r2SCAN meta-GGA run on trigonal Ba₃SrZn₃Br₁₄ (barium strontium zinc bromide) (P31m) finished: unit-cell volume (21 atoms) = 640.4 Å³, volume per atom = 30.50 Å³
MACE-MPA-0 (machine-learned potential) run on monoclinic MgHg₃STe₃ (Pm) finished: cell volume (8 atoms) = 271.2 Å³
r2SCAN meta-GGA run on tetragonal Ba-Mg-Au-Ag compound BaMg₂AuAg (I4mm) finished: volume of the unit cell (10 atoms) = 258.5 Å³
PET-MAD-S 1.6+D3(BJ) (machine-learned potential) run on monoclinic Ga₂Te₂ClI (P2/m) finished: unit cell volume = 382.8 Å³, number of formula units Z = 2
SevenNet-l3i5+D3(BJ) (machine-learned potential) run on rhombohedral AlYLu₂O₆ (aluminum yttrium lutetium oxide) (R32) finished: cell volume (hexagonal axes, 30 atoms) = 395.8 Å³, volume per atom = 13.19 Å³
PET-OMAD-S (machine-learned potential) run on orthorhombic Ru-Pd-In-Ga compound RuPdInGa (Pmmm) finished: unit cell volume = 60.90 Å³, number of formula units Z = 1
DFT (PBEsol) run on monoclinic InGaAlP₃ (indium gallium aluminum phosphide) (Cc) finished: conventional cell volume = 523.9 Å³, number of formula units Z = 4
r2SCAN+D4 run on orthorhombic LuSeCl (Pmmn) finished: volume of the conventional unit cell (Z = 2) = 164.6 Å³
r2SCAN meta-GGA run on orthorhombic InAsO₄ (Cmcm) finished: cell volume = 314.4 Å³, number of formula units Z = 4
r2SCAN+rVV10 run on ScGaTe2Se (Cmc21) finished: volume of the unit cell = 1738 Å³, number of atoms in the cell = 60
optPBE-vdW run on tetragonal Ca-Mg-In-Al compound CaMgIn₂Al (I4̄m2) finished: unit cell volume = 255.9 Å³, number of atoms in the cell = 10
SevenNet-l3i5 (machine-learned potential) run on TaMo3As4 (Fmm2) finished: unit cell volume = 534.5 Å³, number of formula units Z = 4, volume per atom = 16.70 Å³
r2SCAN meta-GGA run on orthorhombic RbW₂O₆ (rubidium tungsten oxide) (Cmmm) finished: cell volume V = 264.8 Å³, number of atoms in the cell = 18
r2SCAN+rVV10 run on AgPbSF (P63mc) finished: unit-cell volume (Z = 2) = 168.4 Å³, volume per atom = 21.05 Å³
DFT (PBEsol) run on tetragonal VWO₅ (vanadium tungsten oxide) (P4/n) finished: unit cell volume = 191.3 Å³, number of formula units Z = 2
DFT (PBEsol) run on CdZr3O (Cmcm) finished: unit cell volume (Z = 4) = 354.5 Å³
PET-OMat-S (machine-learned potential) run on tetragonal Fe-Co-Ir compound Fe₁₃Co₂Ir (P4/mmm) finished: unit-cell volume = 189.2 Å³, number of formula units Z = 1
LDA+U run on K2UF6 (P-62m) finished: volume of the conventional unit cell = 128.9 Å³, number of atoms in the cell = 9, volume per atom = 14.32 Å³
HSE06 hybrid DFT run on Na3SbF6 (R3) finished: conventional cell volume (hexagonal axes) = 439.4 Å³, number of atoms in the cell = 30
r2SCAN meta-GGA run on monoclinic InGa₂AlAs₄ (indium gallium aluminum arsenide) (Cm) finished: cell volume V = 386.0 Å³, number of formula units Z = 2
DFT (PBEsol) run on tetragonal ZrHfO₄ (zirconium hafnium oxide) (P4̄m2) finished: cell volume = 66.12 Å³, number of formula units Z = 1, volume per atom = 11.02 Å³
PET-MAD-S 1.6 (machine-learned potential) run on TiCu3 (Pmmn) finished: cell volume (8 atoms) = 100.7 Å³
DFT (PBE) run on tetragonal VCr₂Si₆ (vanadium chromium silicide) (I4/mmm) finished: cell volume V = 219.8 Å³, number of formula units Z = 2
DFT (PBEsol) run on tetragonal Zn₂SSe (P4̄m2) finished: cell volume V = 82.95 Å³, number of formula units Z = 1